DFT results

crystal & functional & remark & result \\
\hline
γ′-Co4N & TM & - & formation energy from the elements 0.1 eV per atom \\
Si23.7K12.9Na6.5O57 glass & r2SCAN+rVV10 & a learned potential made the glass & harmonic phonon specific heat at 100 K 0.355 kJ/(kg K); harmonic phonon specific heat at 150 K 0.497 kJ/(kg K); harmonic phonon specific heat at 200 K 0.605 kJ/(kg K); harmonic phonon specific heat at 250 K 0.691 kJ/(kg K); harmonic phonon specific heat at room temperature 0.760 kJ/(kg K); harmonic phonon specific heat at 400 K 0.864 kJ/(kg K) \\